Calculated properties

At the r2SCAN meta-GGA level, the Vac_V (q = 0) defect in Rh5NiV2 (space group I4/mmm) (V-rich) shows an unrelaxed E_form of 2.96 eV and a Δμ_tot of -1.2 μB.

At the r2SCAN meta-GGA level, the V_Y (q = 0) defect in AlZnScY (space group F-43m) (Y-rich) shows an unrelaxed E_form of 2.71 eV and a Δμ_tot of 0.0 μB.

According to r2SCAN meta-GGA, a neutral Mn vacancy in Mn6Ga29 (space group P-1) (site 2i at 0.0 0.34 0.34, Mn-rich) has an unrelaxed E_form of 1.87 eV and a Δμ_tot of 1.5 μB.

At the r2SCAN meta-GGA level, the V_Y (q = 0) defect in double perovskite strontium yttrium ruthenate (Y-rich) shows an unrelaxed E_form of 13.20 eV and a Δμ_tot of 0.8 μB.

According to r2SCAN meta-GGA, the V_Sc (q = 0) defect in FeSc6Te2 (space group P-62m) (site 3f at 0.39 0 0, Sc-rich) has an unrelaxed E_form of 1.56 eV and a Δμ_tot of -2.6 μB.

At the r2SCAN meta-GGA level, a neutral Al vacancy in LaPdAl3 (space group I4mm) (site 2a at 0 0 0.59, Al-rich) shows an unrelaxed E_form of 2.18 eV and a Δμ_tot of 0.0 μB.

According to r²SCAN+rVV10, a neutral O vacancy in Sn3WO6 (space group C2/c) (site 8f at 0.21 0.14 0.06, O-rich) has an unrelaxed E_form of 4.59 eV and a Δμ_tot of 0.0 μB.

According to r2SCAN meta-GGA, a neutral Sr vacancy in SrS (space group Pm-3m) (Sr-rich) has an unrelaxed E_form of 6.09 eV and a Δμ_tot of 0.0 μB.

At the r2SCAN meta-GGA level, the V_P (q = 0) defect in thallium(III) phosphate (space group Cmcm) (P-rich) shows an unrelaxed E_form of 15.98 eV and a Δμ_tot of 1 μB.

According to r2SCAN meta-GGA, the V_K (q = 0) defect in HoKRb2F6 (space group P21/c) (K-rich) has an unrelaxed E_form of 7.74 eV.

According to r²SCAN+rVV10, the V_Mg (q = 0) defect in wurtzite magnesium telluride (Mg-rich) has an unrelaxed E_form of 4.54 eV and a Δμ_tot of 2 μB.

At the r2SCAN meta-GGA level, the V_C (q = 0) defect in titanium aluminum carbide 312 MAX phase (C-rich) shows an unrelaxed E_form of 3.02 eV and a Δμ_tot of 0.0 μB.

At the r2SCAN meta-GGA level, the V_Pd (q = 0) defect in Pd2CaGe2 (space group I4/mmm) (Pd-rich) shows an unrelaxed E_form of 1.64 eV and a Δμ_tot of 0.0 μB.

At the r2SCAN meta-GGA level, the V_Cr (q = 0) defect in Cr2BaRb2O8 (space group R-3m) (Cr-rich) shows an unrelaxed E_form of 16.65 eV.

At the r2SCAN meta-GGA level, a neutral Sc vacancy in ScTi2Al5 (space group I4/mmm) (Sc-rich) shows an unrelaxed E_form of 3.12 eV.

According to r2SCAN meta-GGA, the V_O (q = 0) defect in NbCuO3 (space group C2/m) (site 4i at 0.32 0 0.98, O-rich) has an unrelaxed E_form of 5.97 eV and a Δμ_tot of 0.0 μB.